Simulation summary

Ruddlesden-Popper Cr<sub>2</sub>O<sub>7</sub>Sr<sub>3</sub> by r²SCAN+U -> net magnetic moment μ 0.0 μB per atom
2H-MoS2 (space group P63/mmc), K on Mo's site by HSE06 hybrid DFT -> acceptor ionization energy (0/−) 0.36 eV, E<sub>CBM</sub> - E(0/−) 1.09 eV, E(−/2−) - E<sub>VBM</sub> 0.70 eV, E<sub>CBM</sub> - E(−/2−) 0.75 eV
Al<sub>3</sub>BN<sub>5</sub>Sc (space group No. 8) by HSE06 hybrid DFT -> calculated E<sub>g</sub> 3.5 eV
Ir<sub>2</sub>MgTi (space group No. 225) by r²SCAN shifted to the HSE06 gap -> zero-frequency electronic refractive index 7.15, electronic contribution to the dielectric constant 51.1, index of refraction at 589 nm 3.85, direct optical absorption onset E<sub>onset</sub> at 1 μm⁻¹ 0.54 eV, calculated absorption onset relative to the band gap 0.05 eV, direct optical absorption onset E<sub>onset</sub> at 10 μm⁻¹ 0.66 eV
B<sub>2</sub>Cs<sub>2</sub>O<sub>6</sub>Th (space group No. 166) by r2SCAN meta-GGA -> convex hull distance ΔE<sub>hull</sub> 25 meV atom⁻¹, cohesive energy E<sub>c</sub> 6.22 eV per atom, density ρ 5.35 g/cc, formation energy per atom including spin-orbit coupling -2.887 eV per atom
In<sub>12</sub>Mn (space group No. 204), at 3 GPa by PBEsol+DMFT -> largest lasting magnetic moment of any d shell in the paramagnetic regime 3.518 μB, largest instantaneous d-shell magnetic moment 3.665 μB
AlIn<sub>4</sub>Ti<sub>5</sub> (space group No. 123), double counting: fixed, bands: r2scan, kelvin: 600 by r²SCAN+DMFT at 600 K with a fixed double counting -> magnetic-ion share of the DMFT DOS at the gap edge where that share is smaller (0 if gapless or if a wide band sets the gap) 0.00 %
C<sub>2</sub>H<sub>5</sub>CdN<sub>3</sub>O<sub>5</sub>S (space group No. 2) by r²SCAN and r²SCAN+rVV10 -> static dielectric constant 5
RaRuF6 (space group R-3m) by r2SCAN meta-GGA -> convex hull distance ΔE<sub>hull</sub> 0.0 meV atom⁻¹, cohesive energy E<sub>c</sub> 4.52 eV per atom, density ρ 5.94 g/cc, formation energy per atom including spin-orbit coupling -2.893 eV per atom
Pnma PdSi(101) on Cmcm Nb2B3(010) by r²SCAN+rVV10 -> interfacial work of separation 3.78 J m⁻², shortest interatomic distance across the interface 2.18 Å, contact potential 0.681 eV
As<sub>2</sub>K<sub>3</sub>Tl (space group No. 72) by r²SCAN+rVV10 -> centre of gravity of the occupied As 4s states with respect to the top of the valence band -9.27 eV, As 4p orbital occupancy per atom 4.2, centre of gravity of the occupied As 4p states with respect to the top of the valence band -0.94 eV
La<sub>2</sub>O<sub>7</sub>Si<sub>2</sub> (space group No. 1), conduction electrons by r²SCAN with spin–orbit coupling (remark: The electrons are so heavy that they may hop rather than move in bands, which the calculation assumes) -> thermoelectric power (TEP) at 300 K with doping of 1e+18 per cubic centimetre -712 uV/K, thermoelectric power (TEP) at 300 K with doping of 1e+19 per cubic centimetre -514 uV/K, thermoelectric power (TEP) at 300 K with doping of 1e+20 per cubic centimetre -316 uV/K, thermoelectric power (TEP) at 300 K with doping of 1e+21 per cubic centimetre -117 uV/K
SrFeF5 (space group C2/c) by HSE06 hybrid DFT -> largest magnitude of the magnetisation integrated over one Fe-centred atomic sphere 4.08 μB, largest magnitude of the magnetisation integrated over one F-centred atomic sphere 0.11 μB
Hf2S3 (space group C2/m) by HSE06 hybrid DFT -> calculated E<sub>g</sub> 0.0 eV
AgInSeTe (space group No. 9), point defect Vac<sub>Ag</sub>, in the growth that favours it most by r²SCAN+rVV10 with HSE06 band edges -> ΔH<sub>f</sub> (E<sub>F</sub> = E<sub>VBM</sub> + E<sub>g</sub>/2) 0.32 eV
Mg<sub>2</sub>Rh<sub>3</sub>Sc<sub>2</sub> (space group No. 166) by r2SCAN meta-GGA -> Sc–Rh nearest-neighbor distance 2.67 Å, Mg–Rh nearest-neighbor distance 2.69 Å
La<sub>6</sub>Pt<sub>2</sub>Sn (space group No. 71) by r2SCAN meta-GGA -> density of states at the Fermi level 0.93 per eV per atom
IrO<sub>6</sub>Sc<sub>3</sub> (space group No. 148), hole carriers by HSE06 with spin–orbit coupling (remark: The holes are so heavy that they may hop rather than move in bands, which the calculation assumes) -> thermoelectric power (TEP) at 300 K with doping of 1e+18 per cubic centimetre 793 uV/K, thermoelectric power (TEP) at 300 K with doping of 1e+19 per cubic centimetre 594 uV/K, thermoelectric power (TEP) at 300 K with doping of 1e+20 per cubic centimetre 396 uV/K, thermoelectric power (TEP) at 300 K with doping of 1e+21 per cubic centimetre 195 uV/K
Cr<sub>4</sub>O<sub>13</sub>Rb<sub>2</sub> (space group No. 14) by r2SCAN meta-GGA -> density ρ 3.03 g/cc, signed distance to the hull of all other phases (positive above) 20 meV atom⁻¹, cohesive energy E<sub>c</sub> 4.63 eV per atom
AlGaTe<sub>2</sub> (space group No. 187) by rev-vdW-DF2 -> C13 9.42 GPa, C33 27.31 GPa, C44 9.26 GPa, Poisson's ratio (Voigt–Reuss–Hill average) 0.236
FeNiRh4In2 (space group P4/mmm) by r2SCAN meta-GGA -> Fe 3d orbital occupancy per atom 6.3, Ni 3d orbital occupancy per atom 8.7, Rh 4d orbital occupancy per atom 8.4
Cu<sub>2</sub>Zn (space group No. 65) by r2SCAN meta-GGA -> reflectance (λ = 450 nm) 44 %, reflectance (λ = 550 nm) 76 %, reflectance (λ = 633 nm) 93 %, reflectance (λ = 650 nm) 94 %
Ca<sub>2</sub>InPt<sub>3</sub>Si<sub>4</sub> (space group No. 115) by r2SCAN meta-GGA -> V<sub>zz</sub>(Ca) 1.46 ×10²¹ V/m², Ca-site field-gradient asymmetry parameter 0.32, Ca quadrupolar coupling constant C<sub>Q</sub> (absolute value) 1.44 MHz, frequency of the uppermost Ca NQR line 0.306 MHz, V<sub>zz</sub>(In) -7.56 ×10²¹ V/m², In-site field-gradient asymmetry parameter 0.00
Mg<sub>2</sub>O<sub>13</sub>Sn<sub>9</sub> (space group No. 12) by r2SCAN meta-GGA -> elastic stiffness constant C<sub>46</sub> -13.0 GPa